DFT results

[HSE06 + spin-orbit coupling] In2SbP (I-42d): undoped Seebeck coefficient (a, 600 K) = -455 μV/K, undoped Seebeck coefficient (a, 900 K) = -297 μV/K, undoped Seebeck coefficient (c, 600 K) = -434 μV/K, undoped Seebeck coefficient (c, 900 K) = -287 μV/K
[r2SCAN + spin-orbit coupling] bismuth ruthenium selenide (BiRuSe) (P2_1/c) (remark: The undoped crystal's own electrons and holes change the coefficient by 10 μV/K or more up to 10¹⁹ per cm³ at 600 K and up to 10²⁰ at 900 K, and the second set's often at heavier doping and lower temperature too. Those values, of which some even have their sign reversed, hang on the gap, and on giving electrons and holes the same relaxation time. r2SCAN usually makes a gap too narrow. HSE06 gives these bands a gap of 0.80 eV): undoped Seebeck coefficient (best conducting, 300 K) = -85 μV/K, undoped Seebeck coefficient (best conducting, 600 K) = -204 μV/K, undoped Seebeck coefficient (best conducting, 900 K) = -202 μV/K, undoped Seebeck coefficient (second, 300 K) = -190 μV/K, undoped Seebeck coefficient (second, 600 K) = -158 μV/K, undoped Seebeck coefficient (second, 900 K) = -166 μV/K
[r2SCAN + spin-orbit coupling] gold(I) iodide (AuI) (P4_2/ncm): undoped Seebeck coefficient (a, 900 K) = 206 μV/K, undoped Seebeck coefficient (c, 900 K) = -581 μV/K
[r2SCAN + spin-orbit coupling] Heusler LiAg2In (remark: The undoped crystal's own electrons and holes change the coefficient by 10 μV/K or more up to 10²¹ per cm³ at 300 K, up to 10²¹ at 600 K and up to 10²¹ at 900 K, and the second set's often at heavier doping and lower temperature too. Those values hang on the overlap, and on giving electrons and holes the same relaxation time. r2SCAN can close a real gap): undoped Seebeck coefficient (300 K) = 0 μV/K, undoped Seebeck coefficient (600 K) = 0 μV/K, undoped Seebeck coefficient (900 K) = 1 μV/K
[r2SCAN + spin-orbit coupling] δ′-niobium nitride (P6_3/mmc) (remark: The undoped crystal's own electrons and holes change the coefficient by 10 μV/K or more up to 10²¹ per cm³ at 300 K, up to 10²¹ at 600 K and up to 10²¹ at 900 K, and the second set's often at heavier doping and lower temperature too. Those values hang on the overlap, and on giving electrons and holes the same relaxation time. r2SCAN can close a real gap. HSE06 gives these bands no gap): undoped Seebeck coefficient (300 K) = 6 μV/K, undoped Seebeck coefficient (600 K) = 12 μV/K, undoped Seebeck coefficient (900 K) = 17 μV/K
[r2SCAN + spin-orbit coupling] AgTeSe3 (C2/m) (remark: The undoped crystal's own electrons and holes change the coefficient by 10 μV/K or more up to 10²⁰ per cm³ at 300 K, up to 10²⁰ at 600 K and up to 10²¹ at 900 K, and the second set's often at heavier doping and lower temperature too. Those values, of which some even have their sign reversed, hang on the overlap, and on giving electrons and holes the same relaxation time. r2SCAN can close a real gap. HSE06 gives these bands a gap of 0.16 eV): undoped Seebeck coefficient (best conducting, 300 K) = 26 μV/K, undoped Seebeck coefficient (best conducting, 600 K) = 7 μV/K, undoped Seebeck coefficient (best conducting, 900 K) = 5 μV/K, undoped Seebeck coefficient (second, 300 K) = -91 μV/K, undoped Seebeck coefficient (second, 600 K) = -112 μV/K, undoped Seebeck coefficient (second, 900 K) = -123 μV/K
[r2SCAN + spin-orbit coupling] NiN2Se2 (C2/m) (remark: The undoped crystal's own electrons and holes change the coefficient by 10 μV/K or more up to 10²⁰ per cm³ at 300 K, up to 10²⁰ at 600 K and up to 10²⁰ at 900 K, and the second set's often at heavier doping and lower temperature too. Those values, of which some even have their sign reversed, hang on the gap, and on giving electrons and holes the same relaxation time. r2SCAN usually makes a gap too narrow. HSE06 gives these bands a gap of 0.30 eV): undoped Seebeck coefficient (third, 300 K) = -311 μV/K, undoped Seebeck coefficient (third, 600 K) = -287 μV/K, undoped Seebeck coefficient (third, 900 K) = -257 μV/K
[r2SCAN + spin-orbit coupling] Cu3PSe3S (Cm) (remark: The undoped crystal's own electrons and holes change the coefficient by 10 μV/K or more up to 10¹⁹ per cm³ at 600 K and up to 10²⁰ at 900 K, and the second set's often at heavier doping and lower temperature too. Those values, of which some even have their sign reversed, hang on the gap, and on giving electrons and holes the same relaxation time. r2SCAN usually makes a gap too narrow. HSE06 gives these bands a gap of 1.10 eV): undoped Seebeck coefficient (best conducting, 300 K) = 345 μV/K, undoped Seebeck coefficient (best conducting, 600 K) = 149 μV/K, undoped Seebeck coefficient (best conducting, 900 K) = -136 μV/K, undoped Seebeck coefficient (second, 300 K) = -518 μV/K, undoped Seebeck coefficient (second, 600 K) = -218 μV/K, undoped Seebeck coefficient (second, 900 K) = 71 μV/K
[HSE06] SmCdGa intermetallic (P-62m): undoped Seebeck coefficient (a, 300 K) = -5 μV/K, undoped Seebeck coefficient (a, 600 K) = -14 μV/K, undoped Seebeck coefficient (a, 900 K) = -24 μV/K, undoped Seebeck coefficient (c, 300 K) = -18 μV/K, undoped Seebeck coefficient (c, 600 K) = -28 μV/K, undoped Seebeck coefficient (c, 900 K) = -24 μV/K
[r2SCAN + spin-orbit coupling] palladium pyrophosphate (Pd2P2O7) (C2/c) (remark: The undoped crystal's own electrons and holes change the coefficient by 10 μV/K or more up to 10¹⁹ per cm³ at 900 K, and the second set's often at heavier doping and lower temperature too. Those values, of which some even have their sign reversed, hang on the gap, and on giving electrons and holes the same relaxation time. r2SCAN usually makes a gap too narrow. HSE06 gives these bands a gap of 2.85 eV; The holes are so heavy that they may hop rather than move in bands, which the calculation assumes): undoped Seebeck coefficient (best conducting, 600 K) = -947 μV/K, undoped Seebeck coefficient (best conducting, 900 K) = -666 μV/K, undoped Seebeck coefficient (second, 600 K) = -921 μV/K, undoped Seebeck coefficient (second, 900 K) = -629 μV/K, undoped Seebeck coefficient (third, 600 K) = -590 μV/K, undoped Seebeck coefficient (third, 900 K) = -392 μV/K
[r2SCAN+U + spin-orbit coupling] 2H-silver cobalt oxide: undoped Seebeck coefficient (a, 900 K) = -562 μV/K, undoped Seebeck coefficient (c, 900 K) = -772 μV/K
[r2SCAN + spin-orbit coupling] Ag2CO3 (P21/m) (remark: The undoped crystal's own electrons and holes change the coefficient by 10 μV/K or more up to 10¹⁸ per cm³ at 600 K and up to 10¹⁹ at 900 K, and the second set's often at heavier doping and lower temperature too. Those values hang on the gap, and on giving electrons and holes the same relaxation time. r2SCAN usually makes a gap too narrow. HSE06 gives these bands a gap of 1.87 eV): undoped Seebeck coefficient (600 K) = -157 μV/K, undoped Seebeck coefficient (900 K) = -110 μV/K
[HSE06 + spin-orbit coupling] Hg3O2Cl2 (P2_1/c): undoped Seebeck coefficient (900 K) = -598 μV/K
[r2SCAN + spin-orbit coupling] Ba3In2O5Se (P4/mmm) (remark: The undoped crystal's own electrons and holes change the coefficient by 10 μV/K or more up to 10¹⁹ per cm³ at 900 K, and the second set's often at heavier doping and lower temperature too. Those values hang on the gap, and on giving electrons and holes the same relaxation time. r2SCAN usually makes a gap too narrow. HSE06 gives these bands a gap of 1.31 eV): undoped Seebeck coefficient (600 K) = -511 μV/K, undoped Seebeck coefficient (900 K) = -362 μV/K
[r2SCAN + spin-orbit coupling] strontium calcium telluride (Sr4CaTe5) (I4/mmm): undoped Seebeck coefficient (900 K) = -323 μV/K
[HSE06 + spin-orbit coupling] La2OTe2 (Ibam): undoped Seebeck coefficient (c, 300 K) = 91 μV/K, undoped Seebeck coefficient (c, 600 K) = 15 μV/K, undoped Seebeck coefficient (c, 900 K) = -20 μV/K
[r2SCAN + spin-orbit coupling] CaSn5Te6 (C2/m) (remark: The undoped crystal's own electrons and holes change the coefficient by 10 μV/K or more up to 10¹⁸ per cm³ at 600 K and up to 10¹⁹ at 900 K, and the second set's often at heavier doping and lower temperature too. Those values hang on the gap, and on giving electrons and holes the same relaxation time. r2SCAN usually makes a gap too narrow. HSE06 gives these bands a gap of 0.51 eV): undoped Seebeck coefficient (300 K) = 115 μV/K, undoped Seebeck coefficient (600 K) = 67 μV/K, undoped Seebeck coefficient (900 K) = 41 μV/K
[HSE06] holmium iridium silicide (HoIrSi3) (I4mm): undoped Seebeck coefficient (a, 300 K) = 1 μV/K, undoped Seebeck coefficient (a, 600 K) = 2 μV/K, undoped Seebeck coefficient (a, 900 K) = 1 μV/K, undoped Seebeck coefficient (c, 300 K) = 2 μV/K, undoped Seebeck coefficient (c, 600 K) = 5 μV/K, undoped Seebeck coefficient (c, 900 K) = 8 μV/K
[r2SCAN + spin-orbit coupling] rubidium neodymium telluride (RbNdTe2) (R-3m): undoped Seebeck coefficient (900 K) = -114 μV/K
[r2SCAN + spin-orbit coupling] Cu3NbSeS3 (R3m): undoped Seebeck coefficient (a, 900 K) = 121 μV/K, undoped Seebeck coefficient (c, 900 K) = 19 μV/K
[HSE06 + spin-orbit coupling] SrAl2Sb2 (R-3m): undoped Seebeck coefficient (a, 300 K) = -221 μV/K, undoped Seebeck coefficient (a, 600 K) = -196 μV/K, undoped Seebeck coefficient (a, 900 K) = -186 μV/K, undoped Seebeck coefficient (c, 300 K) = 442 μV/K, undoped Seebeck coefficient (c, 600 K) = 254 μV/K, undoped Seebeck coefficient (c, 900 K) = 199 μV/K
[r2SCAN + spin-orbit coupling] Fe2P-type Pt2Ge (P-62m) (remark: The undoped crystal's own electrons and holes change the coefficient by 10 μV/K or more up to 10²¹ per cm³ at 300 K, up to 10²¹ at 600 K and up to 10²¹ at 900 K, and the second set's often at heavier doping and lower temperature too. Those values hang on the overlap, and on giving electrons and holes the same relaxation time. HSE06 gives these bands no gap): undoped Seebeck coefficient (300 K) = 3 μV/K, undoped Seebeck coefficient (600 K) = 6 μV/K, undoped Seebeck coefficient (900 K) = 8 μV/K
[r2SCAN + spin-orbit coupling] tin disulfide (SnS2) (Fd-3m): undoped Seebeck coefficient (900 K) = -463 μV/K
[r2SCAN + spin-orbit coupling] strontium zinc arsenide (Sr2ZnAs2) (Cmc2_1) (remark: The undoped crystal's own electrons and holes change the coefficient by 10 μV/K or more up to 10¹⁸ per cm³ at 900 K, and the second set's often at heavier doping and lower temperature too. Those values hang on the gap, and on giving electrons and holes the same relaxation time. r2SCAN usually makes a gap too narrow. HSE06 gives these bands a gap of 1.12 eV): undoped Seebeck coefficient (600 K) = -331 μV/K, undoped Seebeck coefficient (900 K) = -230 μV/K
[r2SCAN + spin-orbit coupling] hafnium zirconium nickel antimonide (Hf2ZrNi4Sb4) (I-42m) (remark: The undoped crystal's own electrons and holes change the coefficient by 10 μV/K or more up to 10¹⁸ per cm³ at 600 K and up to 10¹⁹ at 900 K, and the second set's often at heavier doping and lower temperature too. Those values, of which some even have their sign reversed, hang on the gap, and on giving electrons and holes the same relaxation time. HSE06 gives these bands a gap of 0.87 eV): undoped Seebeck coefficient (600 K) = -58 μV/K, undoped Seebeck coefficient (900 K) = -118 μV/K
[r2SCAN + spin-orbit coupling] Ga8As7P (F-43m): undoped Seebeck coefficient (600 K) = -572 μV/K, undoped Seebeck coefficient (900 K) = -357 μV/K
[HSE06 + spin-orbit coupling] BaAuTeF (P4/nmm): undoped Seebeck coefficient (a, 900 K) = -167 μV/K, undoped Seebeck coefficient (c, 900 K) = -875 μV/K
[HSE06 + spin-orbit coupling] AlSiP (R3m): undoped Seebeck coefficient (a, 900 K) = -346 μV/K, undoped Seebeck coefficient (c, 900 K) = -259 μV/K
[r2SCAN + spin-orbit coupling] HfNiSi (Pnma) (remark: The undoped crystal's own electrons and holes change the coefficient by 10 μV/K or more up to 10²⁰ per cm³ at 300 K, up to 10²¹ at 600 K and up to 10²¹ at 900 K, and the second set's often at heavier doping and lower temperature too. Those values, of which some even have their sign reversed, hang on the overlap, and on giving electrons and holes the same relaxation time. HSE06 gives these bands no gap): undoped Seebeck coefficient (c, 300 K) = -92 μV/K, undoped Seebeck coefficient (c, 600 K) = -115 μV/K, undoped Seebeck coefficient (c, 900 K) = -116 μV/K
[r2SCAN + spin-orbit coupling] Ag4HgGe2S7 (Cc) (remark: The undoped crystal's own electrons and holes change the coefficient by 10 μV/K or more up to 10¹⁹ per cm³ at 900 K, and the second set's often at heavier doping and lower temperature too. Those values, of which some even have their sign reversed, hang on the gap, and on giving electrons and holes the same relaxation time. r2SCAN usually makes a gap too narrow. HSE06 gives these bands a gap of 1.62 eV): undoped Seebeck coefficient (600 K) = -663 μV/K, undoped Seebeck coefficient (900 K) = -471 μV/K
[r2SCAN + spin-orbit coupling] potassium praseodymium telluride (KPrTe2) (R-3m): undoped Seebeck coefficient (a, 600 K) = 42 μV/K, undoped Seebeck coefficient (a, 900 K) = -86 μV/K, undoped Seebeck coefficient (c, 600 K) = -648 μV/K, undoped Seebeck coefficient (c, 900 K) = -446 μV/K
[r2SCAN + spin-orbit coupling] Cd2Sn2AsP3 (C2) (remark: The undoped crystal's own electrons and holes change the coefficient by 10 μV/K or more up to 10¹⁸ per cm³ at 900 K, and the second set's often at heavier doping and lower temperature too. Those values hang on the gap, and on giving electrons and holes the same relaxation time. r2SCAN usually makes a gap too narrow. HSE06 gives these bands a gap of 0.99 eV): undoped Seebeck coefficient (best conducting, 600 K) = -363 μV/K, undoped Seebeck coefficient (best conducting, 900 K) = -228 μV/K, undoped Seebeck coefficient (second, 600 K) = -369 μV/K, undoped Seebeck coefficient (second, 900 K) = -229 μV/K, undoped Seebeck coefficient (third, 600 K) = -373 μV/K, undoped Seebeck coefficient (third, 900 K) = -229 μV/K